Computed values

At the rigid-ion Morse (force field) level, Ni₄SiGeO₈ (F4̄3m) shows a volume of the conventional unit cell (56 atoms) of 549.7 Å³. At the DFT (r2SCAN) level, CsAg₃S₂ (C2/m) shows a volume of the conventional unit cell (Z = 4) of 586.8 Å³.